Simulation summary

Crystal  Space group  Method  Magnetic polarization J (spin only) [T]
Nb3Co8Pt  P3m1  r²SCAN + spin-orbit coupling  1.05